* Ti₆SnSb [#200]: r²SCAN elastic constant C11 214 GPa, elastic constant C12 63.2 GPa, elastic constant C44 52.8 GPa
* Rb₂HgIn₂I₆ [#2]: r2SCAN+rVV10 principal EFG component V_zz at the Rb site -1.58 ×10²¹ V/m², EFG asymmetry parameter η at the Rb site 0.43, magnitude of C_Q(Rb) 5.10 MHz, highest-frequency Rb NQR line 2.63 MHz, principal EFG component V_zz at the In site -15.8 ×10²¹ V/m², EFG asymmetry parameter η at the In site 0.18
* CuZn₇ [#187]: r²SCAN modulus of elasticity in shear 60.2 GPa, Young's modulus (Y) 152 GPa, lateral contraction ratio ν 0.26, ρ_calc 7.98 g/cm3, bulk modulus under hydrostatic loading 105 GPa, universal anisotropy index (5G_V/G_R + K_V/K_R − 6) 0.20
* HfCuAu [#123]: r²SCAN magnitude of m_s(Hf) with SOC 0.13 Bohr magnetons